Computed values

DFT-r2SCAN run on Fe3Ni2 in Immm finished: DOS at the Fermi level = 0.64 per eV per atom
DFT-r2SCAN run on orthorhombic Ba12MgZn5 in Immm, orthorhombic finished: magnetization = 0.016 T, spin polarization ratio at the Fermi level = 10 %
DFT-r2SCAN run on tetragonal Ta5NbIr2 in P-4m2, tetragonal finished: stiffness matrix element C11 = 514 GPa, stiffness matrix element C12 = 124 GPa, stiffness matrix element C13 = 129 GPa, stiffness matrix element C33 = 508 GPa, stiffness matrix element C44 = 103 GPa, stiffness matrix element C66 = 101 GPa
r²SCAN+SOC run on orthorhombic Ba2ZnSb2 in Ibam, orthorhombic, conduction electrons (remark: The undoped crystal's own electrons and holes change the coefficient by 10 μV/K or more up to 10¹⁹ per cm³ at 600 K and up to 10²⁰ at 900 K, and the second set's often at heavier doping and lower temperature too. Those values, of which some even have their sign reversed, hang on the gap, and on giving electrons and holes the same relaxation time. r2SCAN usually makes a gap too narrow. HSE06 gives these bands a gap of 0.58 eV) finished: peak thermoelectric power factor per relaxation time at 600 K for a thermopower magnitude of 100 μV/K or more = 23 ×10¹⁰ W/(m K² s)
DFT-HSE06 run on tetragonal MgHgSn2As4 in I-4, tetragonal finished: theoretical minimum vertical gap between the valence and conduction bands = 0.45 eV, theoretical SOC-corrected band gap = 0.34 eV, theoretical spin-orbit-corrected direct band-gap energy = 0.34 eV
DFT-r2SCAN run on orthorhombic DyMnSi in Pnma, orthorhombic finished: bulk modulus K = 86 GPa
r²SCAN+rVV10 run on triclinic Cd3As2O8 in P-1, triclinic (remark: doubtful: it includes the strain energy of another functional's geometry) finished: formation energy per atom = -1.45 eV/atom [experiment: Cd3As2O8 (phase not stated): formation enthalpy = -1934.3 kJ/mol (298.15 K)]
r²SCAN+U run on orthorhombic ZnCoPdO4 in Imma, orthorhombic finished: magnetic moment per atom = 0.00 μ_B/atom
DFT-r2SCAN run on tetragonal LaTa2Ir2 in I4/mmm, tetragonal finished: phonon-induced electrical resistivity parallel to the basal plane at 300 K = 14.52 μΩ·cm, ρc (phonon-limited, 300 K) = 29.49 μΩ·cm, λe-ph = 0.323, mean free path le of conduction electrons at 300 K = 8.059 nm
r²SCAN with HSE06 band edges run on cristobalite-type boron phosphate in I-4, tetragonal (remark: only lower bounds) finished: p-type pinning energy E_pin(p) − E_VBM = 1.36 eV, depth of the n-type pinning level below EC = 2.40 eV
r²SCAN0 run on orthorhombic Rb2HfO3 in Cmce, orthorhombic (remark: without LO-TO splitting) finished: highest Γ-point phonon frequency = 878 1/cm
r²SCAN shifted to the HSE06 gap run on triclinic Gd2Cu(SO4)2(TeO3)2 in P-1, triclinic finished: n (λ = 589 nm, E at 35° to c) = 1.75, index of refraction at 589 nm along a principal axis tilted 57° from b = 1.82, refractive index for 589 nm light polarised at an angle of 9° to the a-axis = 1.84